Calculated properties

With r²SCAN, we obtain for aluminum titanium selenide (AlTi<sub>4</sub>Se<sub>8</sub>) (F-43m, no. 216) a net moment per formula unit of 0.00 μB. With PBE, we obtain for barium lanthanum scandium oxide (BaLaScO<sub>4</sub>) (Cmcm, no. 63) a net magnetic moment of 0.00 μB/formula unit.